Calculated properties

* cesium cobalt titanium oxide CsCoTiO4 (P21/m, #11): r²SCAN+rVV10 magnetic moment 0.00 μB/formula unit
* AsINa4 (P4/mmm, #123): r²SCAN+rVV10 total magnetic moment 0.00 μB per formula unit